crystal, symmetry, theory, result
tetragonal Cs2KMnCl6, "I4/mmm, No. 139", r2SCAN + spin-orbit coupling, Mn orbital moment for magnetization along the c axis -0.010 μB
Fr2RbGdF6, Fm-3m, r2SCAN + spin-orbit coupling, Gd orbital magnetic moment (spin quantization axis along a) 0.012 μB
tetragonal Fe2B, I4/mcm, r2SCAN + spin-orbit coupling, Fe orbital magnetic moment (spin quantization axis along a) 0.056 μB
hcp Ni, "P63/mmc, No. 194", r2SCAN + spin-orbit coupling, Ni orbital moment for magnetization along the c axis 0.050 μB; Ni orbital magnetic moment (spin quantization axis along a) 0.054 μB
tetragonal MnNi2Pt, "P4/mmm, No. 123", r2SCAN + spin-orbit coupling, Ni orbital moment for magnetization along the c axis 0.041 μB
orthorhombic HfNbCr, "Imma, No. 74", r2SCAN + spin-orbit coupling, Cr orbital magnetic moment (spin quantization axis along a) -0.064 μB; Cr orbital moment for magnetization along the c axis -0.047 μB
CrN, P-6m2, r2SCAN + spin-orbit coupling, m_orb(Cr) for M ∥ [120] -0.020 μB
hexagonal ZrMnP, "P-62m, No. 189", r2SCAN + spin-orbit coupling, μ_orb of Zr (spins ∥ b) -0.002 μB; Zr orbital moment for magnetization along the c axis -0.004 μB
trigonal MgRhAsO6, "P-31c, No. 163", r2SCAN + spin-orbit coupling, Rh orbital moment for magnetization along the c axis 0.030 μB; O orbital moment for magnetization along the c axis 0.003 μB; m_orb(Rh) for M ∥ [1 −1 0] 0.060 μB; m_orb(O) for M ∥ [1 −1 0] 0.004 μB
orthorhombic MnNiGe, Pnma, r2SCAN + spin-orbit coupling, Ni orbital magnetic moment (spin quantization axis along a) 0.004 μB; μ_orb of Ni (spins ∥ b) 0.000 μB
YCo, R-3m, r2SCAN + spin-orbit coupling, Y orbital moment for magnetization along the c axis 0.000 μB; Co orbital moment for magnetization along the c axis 0.052 μB; Co orbital magnetic moment (spin quantization axis along a) 0.056 μB
tetragonal Ti4CoIr3, "I4/mmm, No. 139", r2SCAN + spin-orbit coupling, Ti orbital magnetic moment (spin quantization axis along a) -0.007 μB; Co orbital magnetic moment (spin quantization axis along a) 0.044 μB